[r2SCAN and HSE06] CuMnGaS₃ [Cm, #8]: maximum e33 over all directions = 0.20 C/m2, maximum longitudinal piezoelectric strain coefficient = 2.3 pC/N, highest shear-mode piezoelectric charge coefficient = 4.6 pC/N, hydrostatic d coefficient magnitude = 0.8 pC/N, max. longitudinal piezo voltage constant g = 31.5 mV m/N, maximum thickness-mode electromechanical coupling coefficient k_t² = 0.4 %